compound; symmetry; theory; remark; result
triclinic Sn₂Hg₂AgCu₃S₄Se₄; P1, No. 1; r²SCAN; -; volume of the unit cell (Z = 1) 378.9 Å³
Ni3AuC; R-3m; SevenNet-0 (machine-learned potential); -; volume of the unit cell (hexagonal axes, 15 atoms) 171.6 Å³
monoclinic GeSi₃; C2/m, No. 12; DFT-LDA; -; "volume of the unit cell 325.2 Å³; number of formula units Z 4"
monoclinic Co₂FeSe₄; C2/m, No. 12; GGA-PBEsol; -; "volume of the unit cell 215.4 Å³; number of atoms in the cell 14"
Sr2TiSnO6; P4mm; rigid-ion Morse (force field); doubtful; "volume of the unit cell (Z = 1) 127.5 Å³; volume per atom 12.75 Å³"
rhombohedral Si₃Ge₇; R3m, No. 160; r²SCAN; -; "volume of the unit cell (hexagonal axes) 657.9 Å³; number of formula units Z 3; volume per atom 21.93 Å³"
tetragonal Al₃PAs₂; I4̄m2, No. 119; DFT-LDA; -; "volume of the unit cell (12 atoms) 260.1 Å³; volume per atom 21.67 Å³"
Mg2Al2S2Se3; P-3m1; HSE06+D3; -; volume of the unit cell (Z = 1) 197.8 Å³
rhombohedral As₂S₃; R3̄m, No. 166; r2SCAN+rVV10; -; "volume of the unit cell (hexagonal axes) 305.4 Å³; number of atoms in the cell 15; volume per atom 20.36 Å³"
trigonal Cu₂PbSrO₂Se₂; P3m1, No. 156; optPBE-vdW; -; "volume of the unit cell 165.0 Å³; number of formula units Z 1; volume per atom 20.63 Å³"
hexagonal ordered Mg₀.₅Hg₀.₅Se; P6₃mc, No. 186; PET-OMat-S (machine-learned potential); -; volume of the unit cell (8 atoms) 230.4 Å³
tetragonal FeMnCr₂; P4/mmm, No. 123; GGA-PBE; doubtful; "volume of the unit cell (Z = 1) 45.25 Å³; volume per atom 11.31 Å³"